DFT results

According to PET-OMat-S (machine-learned potential), PbSi (#216) has a unit-cell volume (Z = 4) of 250.0 Å³. At the DFT-PBEsol level, AgZnCdTlS4 (C2) shows a unit-cell volume of 372.6 Å³ and a number of formula units Z of 2. According to MEAM (force field), Pt<sub>8</sub>Ti (#139) has a unit-cell volume (18 atoms) of 272.9 Å³ and a volume per atom of 15.16 Å³. According to HSEsol, C15 Ir<sub>2</sub>Y has a unit-cell volume (24 atoms) of 415.4 Å³. According to MACE-MPA-0 (machine-learned potential), Mo<sub>4</sub>TaY (#216) has a unit-cell volume (24 atoms) of 438.5 Å³. At the r2SCAN+U level, FeTiO3 (P-1) shows a unit-cell volume (Z = 2) of 106.2 Å³ and a volume per atom of 10.62 Å³. According to r2SCAN+rVV10, Nb<sub>4</sub>O<sub>15</sub>Rb<sub>5</sub>V (#1) has a unit-cell volume of 384.5 Å³, a number of atoms in the cell of 25 and a volume per atom of 15.38 Å³. At the DFT-r2SCAN level, BeCuGeO<sub>4</sub> (#49) shows a unit-cell volume of 147.7 Å³ and a number of atoms in the cell of 14. According to DFT-PBE, AuCoIn<sub>4</sub> (#166) has a unit-cell volume (hexagonal axes, Z = 3) of 401.0 Å³. At the DFT-r2SCAN level, AgCd<sub>2</sub>InS<sub>4</sub> (#8) shows a unit-cell volume of 400.6 Å³ and a number of formula units Z of 2. According to PBEsol+U, BaCaZrTiO6 (F-43m) has a unit-cell volume of 527.6 Å³, a number of formula units Z of 4 and a volume per atom of 13.19 Å³. According to DFT-PBEsol, SSn<sub>2</sub>Te (#166) has a unit-cell volume (hexagonal axes, 12 atoms) of 325.5 Å³. According to WC, C49 zirconium disilicide has a unit-cell volume of 196.8 Å³ and a number of formula units Z of 4. At the SCAN+rVV10 level, Cd5Se3Te2 (Immm) shows a unit-cell volume of 492.5 Å³ and a number of formula units Z of 2. At the DFT-PBEsol level, trizinc dinitride (#194) shows a unit-cell volume (Z = 2) of 115.9 Å³ and a volume per atom of 11.59 Å³. According to DFT-PBEsol, Au<sub>4</sub>PmZn<sub>2</sub> (#139) has a unit-cell volume of 252.1 Å³ and a number of formula units Z of 2.